Calculated properties

Compound, Symmetry, Method, Result
MnTaO3F, Cc, hybrid DFT (HSE06), largest atomic moment 4.12 μB; magnetisation 0.00 T; lead of parallel spins over the best other order -17 meV per magnetic atom
Mn3InC, R-3m, DFT (PBE), largest atomic moment 1.66 μB; magnetisation 0.00 T; size of the spin polarisation at Fermi level 0.0 %; lead of parallel spins over the best other order -10 meV per magnetic atom
Sr4Cu3GaO8, I4/mmm, DFT (r2SCAN), largest atomic moment 0.45 μB; magnetisation 0.00 T; lead of parallel spins over the best other order -65 meV per magnetic atom
Mg2MnPBr3, Pmm2, DFT (r2SCAN), largest atomic moment 3.78 μB; magnetisation 0.00 T; lead of parallel spins over the best other order -544.3 meV per magnetic atom